Calculated properties

With DFT-HSE06, we obtain for a vacancy on the As sublattice neighboring Be replacing B in cubic boron arsenide in F-43m (remark: Be_B–v_As can rearrange into a lower defect; v_As(+1) can rearrange into a lower defect) a binding energy (positive if they attract) (Fermi level at the valence band's top) of 1.43 eV.

Calculations on tetragonal In2VTi in P4/mmm with DFT-r2SCAN yield a magnetic moment of 0.00 μB/atom.

With PET-OMAD-S+D3(BJ) (machine-learned potential), we obtain for trigonal Zn5Hg2MgSe8 in P3m1 (remark: without LO-TO splitting) a highest zone-center phonon of 329 cm-1.

Calculations on rhombohedral Rh4YO8 in R-3m with DFT-r2SCAN yield a colour CIELAB (L*) of 56, a colour CIELAB (a*) of -3, a colour CIELAB (b*) of -5 and a colour CIELAB (C*) of 6.

With DFT-r2SCAN, we obtain for RuTe2 in P-31m a shear modulus of 74 GPa and a Young's modulus of 181 GPa.

With HSEsol, we obtain for tetragonal Pd2HfAl in P4/mmm a volume of 15.7 Å³/atom.

Calculations on Zr2BTe in P63/mmc with r2SCAN+SOC yield a formation energy of -0.95 eV/atom.

With DFT-HSE06, we obtain for Mg4Pt2GaGe in P-6m2 (remark: doubtful: it includes the strain energy of another functional's geometry) a formation energy of -0.73 eV/atom.

Calculations on hexagonal AuLa3SiS7 in P63 with r2SCAN+SOC yield a valence spin splitting of 9 meV and a conduction spin splitting of 0.00 meV.

With Stillinger-Weber (force field), we obtain for rhombohedral Zn6S3Se2Te in R3m an elastic constant C44 of 28.40 GPa, a Poisson's ratio (Hill average) of 0.332, a longitudinal speed of sound in a polycrystal of 5.383 km/s, a transverse speed of sound in a polycrystal of 2.698 km/s and an elastic Debye temperature of 319.2 K.

Calculations on hexagonal Cd2Tb in P6/mmm with DFT-r2SCAN yield a colour CIELAB (L*) of 75, a colour CIELAB (a*) of 7, a colour CIELAB (b*) of 6 and a colour CIELAB (C*) of 10.

Calculations on tetragonal Al2VZr in I4/mmm (on the lattice of TiVAl2) with DFT-HSE06 yield a density of states within about 0.2 eV of the Fermi level of 0.353 states/eV per atom and a mean Fermi velocity of 6.096 10⁵ m/s.